Computed values

crystal	symmetry	method	result
Ca2PdZn3	R-3m	r²SCAN	unit cell volume (hexagonal axes) 344.5 Å³; number of atoms in the cell 18; volume per atom 19.14 Å³
SiC	Pa-3, #205	r²SCANh	unit cell volume (Z = 8) 158.6 Å³
ReIr3	P63/mmc, #194	SevenNet-0 (machine-learned potential)	unit cell volume (Z = 2) 116.9 Å³; volume per atom 14.62 Å³
Na3Li2InO4	C2, #5	WC	unit cell volume 285.7 Å³; number of atoms in the cell 20; volume per atom 14.29 Å³
K4Dy3BiSe8	R-3m, #166	r²SCAN	unit cell volume (hexagonal axes, 48 atoms) 1408 Å³
Sc4CdAg	Cmmm, #65	r²SCAN	unit cell volume 270.2 Å³; number of atoms in the cell 12; volume per atom 22.52 Å³
Rb4ZrTiBi4	I222, #23	GGA-PBEsol	unit cell volume 855.6 Å³; number of formula units Z 2; volume per atom 42.78 Å³
ThTe2	P4/nmm, #129	r²SCAN+D4	unit cell volume 194.6 Å³; number of formula units Z 2; volume per atom 32.43 Å³
InCN2	P63/mmc	GGA-PBEsol	unit cell volume (Z = 2) 113.3 Å³
BaCuB2O5	C2, #5	r²SCAN	unit cell volume 236.9 Å³; number of formula units Z 2
AuAsO4	C2/c, #15	r²SCAN	unit cell volume (Z = 4) 368.5 Å³
LaNi4Ga	P-6m2	r²SCAN	unit cell volume 88.26 Å³; number of formula units Z 1
1T-RhTe2	P-3m1, #164	PBE+rVV10L	unit cell volume 72.41 Å³; number of formula units Z 1
In2BiSb	P4mm, #99	DFT-LDA	unit cell volume (4 atoms) 111.3 Å³
CsGaSBr2	C2/m, #12	HSE	unit cell volume (Z = 4) 790.0 Å³
CaCoC2	Cc, #9	r²SCAN	unit cell volume (Z = 4) 200.0 Å³